DFT (r2SCAN) run on BaCu2Zn3 (P6/mmm) finished: unscreened plasma energy of the conduction electrons = 5.72 eV, minimum Drude plasma frequency over polarization directions = 4.73 eV, lowest volume plasmon energy E_p = 10.35 eV, −ε′/ε″ (633 nm) = 0.76, α_s (opaque sample) = 28 %, light transmittance τ_v of a 10 nm layer = 29 %
DFT (r2SCAN) run on C2SbSeTi4 (P-6m2) finished: unscreened plasma energy of the conduction electrons = 3.83 eV, minimum Drude plasma frequency over polarization directions = 2.68 eV, lowest volume plasmon energy E_p = 20.20 eV, −ε′/ε″ (633 nm) = 0.15, α_s (opaque sample) = 44 %, light transmittance τ_v of a 10 nm layer = 33 %
hybrid DFT (HSE06) run on RbTlZrS3 (P21/m) finished: computed smallest direct band-gap energy E_g,dir = 1.93 eV, bandgap calculated with spin–orbit coupling (SOC) = 1.92 eV, computed smallest same-k valence-to-conduction gap with SOC = 1.92 eV
DFT (r2SCAN) run on BaP2V2 (I4/mmm) finished: Fermi-level density of states = 0.099 per eV per atom